Calculations on RuOF3 (P212121, orthorhombic) with DFT (r2SCAN) yield a hole mass along the b-axis of 0.51 m0 and a hole effective mass along c of 7.7 m0.